a solid solution of yttrium in gold was studied in r²SCAN, where its sensitivity of stacking-fault energy to solute concentration equals -2.112 mJ/m² per at.%, its stacking-fault formation energy per unit area in the pure metal equals 32.428 mJ/m² and its ΔV per solute atom equals 8.542 Å^3.